Simulation summary

Formula, Symmetry, Functional, Remark, Result
Os17Mn12, I-43m, r²SCAN, -, net moment 0.00 μB per formula unit
AlNi6As, P4/mmm, r²SCAN, -, magnetic moment per formula unit 0.36 μB
ScCoCl6, C2, r2SCAN+U+rVV10, -, net moment per formula unit 0.00 μB
In5CoTm, P4/mmm, GGA-PBE, 4f moments left out, total magnetic moment 0.00 μB per formula unit
MnAsS4, C2/m, DFT-LDA, -, net moment per formula unit 2.07 μB
Bi2Sr2O2S3, C2/m, r²SCAN, -, total magnetic moment 0.00 μB/formula unit
Fe7SnAl4, P-3m1, HISS, another spin order may be lower, total spin moment 18.36 μB per formula unit
TaCuNa2Te4, I222, r2SCAN+rVV10, -, magnetic moment per formula unit 0.00 μB
PdZrSi, Pnma, r²SCAN, -, magnetic moment per formula unit 0.00 μB
Ga3Mo2Ti3H, C2/m, r²SCAN, -, total spin moment per formula unit 0.00 μB
V3Sb2, C2/m, r²SCAN, -, net magnetic moment 1.91 μB per formula unit
LuTlTe2, R-3m, r2SCAN+rVV10, -, total spin moment per formula unit 0.00 μB
IrAcB, Cmce, r²SCAN, -, total magnetic moment per formula unit 0.00 μB
MoAl, Pm-3m, GGA-PBE, -, total spin moment 0.00 μB/formula unit
Rb2FeO3, Ama2, r2SCAN+U, -, magnetic moment per formula unit 0.00 μB
PtVSe3Te, Pm, DFT-LDA, another spin order may be lower, net moment 0.86 μB/formula unit
Ag3Sb, P4/mmm, r²SCAN, -, total spin moment 0.00 μB per formula unit
NiSi2S5, C2/m, r2SCAN+rVV10, -, net magnetic moment 0.00 μB per formula unit
Rh3Sr2As, R-3m, r²SCAN, -, magnetic moment per formula unit 0.00 μB
1T-CrTe2, P-3m1, GGA-PBEsol, -, total spin moment 2.41 μB per formula unit
1T-NiLi2O2, -, HSE, other calculations of this phase find no net moment, net magnetic moment per formula unit 2.0 μB
FeCrSb, F-43m, r²SCAN, -, magnetic moment 1.07 μB/formula unit
Mn4Fe2Si3Ge3, Imm2, HSE12, another spin order may be lower, magnetic moment 15.58 μB per formula unit
Ni5Ge, P-1, GGA-PBEsol, another spin order may be lower, magnetic moment 0.59 μB/formula unit
NbZrGaO6, P42nm, r²SCAN, -, net magnetic moment per formula unit 0.00 μB
CrLiSe2, R-3m, PBEsol+U+SOC, other calculations of this phase find no net moment, total magnetic moment 3.00 μB/formula unit
Sn12EuSr3O16, P-6, r²SCAN, the magnetic order is undecided, net moment per formula unit 7.00 μB
Co8Ir, I4/mmm, GGA-PBEsol, -, net magnetic moment 13.02 μB/formula unit
Cu2SiSe3, Cc, optB88-vdW, -, net magnetic moment 0.00 μB/formula unit
Cd8TeS15, R3, r2SCAN+rVV10, -, total magnetic moment 0.00 μB/formula unit
SnPtHo, P-62m, r²SCAN, 4f moments left out, magnetic moment 0.00 μB/formula unit
Al3O7P, P31m, r²SCAN, -, magnetic moment per formula unit 0.00 μB